We ran r²SCAN+rVV10 on the (0 0 1) SrRhSb surface (space group P21/c, No. 14) (top layer Sb, then Sr) and found that its work function φ is 3.8 eV.